| Formula | Space group | Theory | Result |
|---|---|---|---|
| Pd2InSn | #74 | DFT-r2SCAN | field gradient Vzz (In) -9.66 ×10²¹ V/m²; field gradient's asymmetry (In) 0.21; quadrupole coupling size (In) 180 MHz; highest NQR line (In) 30.0 MHz; field gradient Vzz (Sn) -11.3 ×10²¹ V/m²; field gradient's asymmetry (Sn) 0.31 |
| Sr3Zn2O4Cl2 | #139 | DFT-r2SCAN | field gradient Vzz (Zn) 16.4 ×10²¹ V/m²; field gradient's asymmetry (Zn) 0.00; quadrupole coupling size (Zn) 48.5 MHz; highest NQR line (Zn) 14.6 MHz; field gradient Vzz (O) 6.84 ×10²¹ V/m²; field gradient's asymmetry (O) 0.65 |
| C24H12Br2F8N6O2 | P-1 | r2SCAN+rVV10 | field gradient Vzz (O) 19.5 ×10²¹ V/m²; field gradient's asymmetry (O) 0.45; quadrupole coupling size (O) 12.1 MHz; highest NQR line (O) 3.49 MHz; field gradient Vzz (Br) 85.1 ×10²¹ V/m²; field gradient's asymmetry (Br) 0.12 |
| Cs2PuI2Cl4 | #12 | r2SCAN+U | field gradient Vzz (Cs) 1.66 ×10²¹ V/m²; field gradient's asymmetry (Cs) 0.29; quadrupole coupling size (Cs) 0.138 MHz; highest NQR line (Cs) 0.029 MHz; field gradient Vzz (I) 18.6 ×10²¹ V/m²; field gradient's asymmetry (I) 0.09 |